Calculated properties

formula & space group & system & method & remark & result & expt. \\
\hline
InLi$_{2}$MnS$_{4}$ & P2/m, #10 & - & r²SCAN & - & net magnetization 0.33 T; electron spin polarisation at ε$_{F}$ 100 % & - \\
hexagonal dysprosium hydroxide & - & mobile electrons & r2SCAN + SOC & - & Seebeck coefficient S at T = 900 K and doping concentration 1e+18 cm⁻³ -568 uV/K; Seebeck coefficient S at T = 900 K and doping concentration 1e+19 cm⁻³ -370 uV/K; Seebeck coefficient S at T = 900 K and doping concentration 1e+20 cm⁻³ -184 uV/K; Seebeck coefficient S at T = 900 K and doping concentration 1e+21 cm⁻³ -54 uV/K & - \\
γ-trititanium pentoxide & C2/c, #15 & - & r2SCAN+U & the magnetic order is undecided & highest magnetic moment on any atom 0.61 μ_B; net magnetization 0.27 T; energy by which FM order is favored over the best competing order 1 meV per magnetic atom & - \\
CuGaP$_{2}$Zn & P$\bar{4}$m2, #115 & temperature: 300 & Boltzmann equation in PET-MAD, on a structure that the potential relaxed and DFT didn't & - & off-diagonal share of the lattice thermal conductivity at 300 K in an MLIP-based BTE calculation 5.45 %; 4ph share of the total scattering rate of heat-carrying phonons at 300 K (phonon BTE with an ML potential) 18.7 %; phonon mean free path at which the normalized cumulative κ$_{L}$ reaches 0.5 (BTE with an MLFF, T = 300 K) 11.8 nm; 300 K lattice thermal conductivity (LTC) along a from the Peierls–Boltzmann equation using a machine-learned potential 2.56 W/m-K; lattice thermal conductivity κ$_{b}$ at 300 K from BTE calculations with an ML potential 2.56 W/m-K; lattice contribution to the c-axis thermal conductivity at 300 K from Boltzmann transport theory with a machine learning potential (MLP) 2.18 W/m-K & - \\
BiPu$_{2}$S$_{6}$Tl$_{3}$ & C2/m, #12 & - & r2SCAN+rVV10 & - & 6d-projected electron count per Pu site in the occupied bands 2.0; 5f-projected electron count per Pu site in the occupied bands 5.3; Pu 5f-band center vs. VBM (occupied states) -0.58 eV; 3p-projected electron count per S site in the occupied bands 4.6; S 3p-band center vs. VBM (occupied states) -2.88 eV & - \\
1T-silicon ditelluride & P$\bar{3}$m1, #164 & +1.2% biaxial strain in the (0001) plane & r2SCAN+rVV10 & - & softest optical mode frequency at q = 0 (negative if unstable) 79.45 cm^-1 & - \\
junction between Ge and Cd$_{0.3125}$Zn$_{0.6875}$S (substrate: Ge(110)) & - & - & HSE06 + SOC & this method failed a lab check: barrier for electrons & conduction band offset E$_{c}$(second layer) − E$_{c}$(first layer) -0.134 eV & - \\
scheelite-type lutetium orthovanadate & - & Vac$_{\mathrm{V}}$, in the growth that favours it most & r2SCAN with HSE06 band edges & further charges may be stable & formation energy with the Fermi level at midgap 6.29 eV & - \\
FrSSe$_{2}$Sn & P$\bar{1}$, #2 & 119Sn Mössbauer effect & r2SCAN+rVV10 & - & Sn isomer shift relative to CaSnO$_{3}$ or SnO$_{2}$ 1.37 mm/s; quadrupole splitting (QS) at the Sn site 0.56 mm/s; V$_{zz}$(Sn) -6.52 ×10²¹ V/m²; Sn quadrupolar asymmetry parameter η$_{Q}$ 0.45 & - \\
La$_{3}$MoO$_{7}$ & Cmcm, #63 & - & r2SCAN+U & - & electron mass parallel to the c-axis 0.84 mₑ; electron effective mass along the b axis 1.2 mₑ; electron effective mass along [100] 2.1 mₑ & - \\
AlAsSeSi & P3m1, #156 & - & r2SCAN+rVV10 & - & 3p-projected electron count per Al site in the occupied bands 1.7; 3p-projected electron count per Si site in the occupied bands 2.6; 4s-projected electron count per As site in the occupied bands 1.6; As 4s-band center vs. VBM (occupied states) -10.65 eV; 4p-projected electron count per As site in the occupied bands 3.5; As 4p-band center vs. VBM (occupied states) -3.14 eV & - \\
amorphous Si$_{27.3}$Al$_{7.6}$B$_{7.1}$O$_{20.9}$N$_{37.1}$ & - & - & r2SCAN with HSE06's shift & a learned potential made the glass & theoretical Tauc gap 4.890 eV; n at 633 nm 1.867 & - \\
Ca2SbAt & R-3m & - & r2SCAN+rVV10 & - & V$_{zz}$(Ca) 1.61 ×10²¹ V/m²; Ca quadrupolar asymmetry parameter η$_{Q}$ 0.00; unsigned quadrupole coupling constant (QCC) of Ca 1.58 MHz; Ca NQR frequency ν$_{NQR}$ (highest line) 0.339 MHz; V$_{zz}$(Sb) 4.49 ×10²¹ V/m²; Sb quadrupolar asymmetry parameter η$_{Q}$ 0.00 & - \\
zinc blende ZnS & F$\bar{4}$3m, #216 & +2% uniaxial strain along [001] & vdW-DF3-opt1 & - & theoretical minimum direct band gap 1.947 eV & unstrained ZnS (β, F-43m): band gap 3.6 eV (0 K) \\
CuRhYb & Imma, #74 & - & r²SCAN & - & theoretical bandgap 0.00 eV & - \\
TlEuMo2O8 & P4/nnc & - & r²SCAN & - & absolute local spin moment on Eu including SOC 5.96 μ_B; spin contribution to the total magnetic moment with SOC 5.98 μB per formula unit & - \\